First-principles data

Crystal  Space group  System  Method  Result  observed
portlandite (CaO2H2)  -  -  MACE-MPA-0 (a learned potential that was trained on PBE), at its own relaxed structure and not DFT's  formation energy from the elements -1.85 eV per atom  formation enthalpy -986 kJ/mol (298 K)
Nb2Fe3Sn  P63/mmc  -  r²SCAN with spin–orbit coupling  m_L(Nb) with spins along the a direction -0.008 μB  -
UN2  Fm-3m  electrons  HSE06 with spin–orbit coupling  300 K Seebeck coefficient when doped to 1e+18 carriers per cubic centimeter -663 μV K⁻¹; 300 K Seebeck coefficient when doped to 1e+19 carriers per cubic centimeter -465 μV K⁻¹; 300 K Seebeck coefficient when doped to 1e+20 carriers per cubic centimeter -271 μV K⁻¹; 300 K Seebeck coefficient when doped to 1e+21 carriers per cubic centimeter -108 μV K⁻¹  -
CaScO(BO3)  Pnma  -  DFT (r2SCAN)  C44 36.5 GPa; C55 92.8 GPa; C66 35.1 GPa  -
AlInBaTe4  P4/nbm  neutral missing In atom (v_In), In-rich regime  r²SCAN+rVV10  formation energy before relaxation 4.08 eV  -
MgTi2MnIr2Ga2  P-4m2  -  DFT (r2SCAN)  volume per atom 14.7 A^3/atom  -
Ba6Te5Se  C2/m  holes  HSE06 with spin–orbit coupling  300 K Seebeck coefficient when doped to 1e+18 carriers per cubic centimeter 484 μV K⁻¹; 300 K Seebeck coefficient when doped to 1e+19 carriers per cubic centimeter 289 μV K⁻¹; 300 K Seebeck coefficient when doped to 1e+20 carriers per cubic centimeter 119 μV K⁻¹; 300 K Seebeck coefficient when doped to 1e+21 carriers per cubic centimeter 41 μV K⁻¹  -
Ir4Cu3Ge2  P-3m1  -  rVV10  formation energy from the elements 0.01 eV per atom  -